Crystal, Symmetry, Case, Method, Theoretical band gap [eV]
In2Ga2B4AsP7, P1, P1 order with 25% unlike pairs, HSE06 hybrid DFT, 0.85